Computed values

Within r2SCAN, LaZn2 (Fd-3m) is found to have a zz component of the La electric-field-gradient tensor in its principal axis system of 0.00 ×10²¹ V/m², a zz component of the Zn electric-field-gradient tensor in its principal axis system of 2.64 ×10²¹ V/m², an asymmetry parameter of the electric field gradient at Zn of 0.00, a magnitude of e²qQ/h at the Zn site of 7.77 MHz and a Zn NQR frequency ν_NQR (highest line) of 2.33 MHz.
Ta2Mo2S7Se (P3m1, trigonal) was studied in r2SCAN+D3(BJ), where its lowest optical phonon frequency at Γ (imaginary shown as negative) equals 16.07 cm^-1.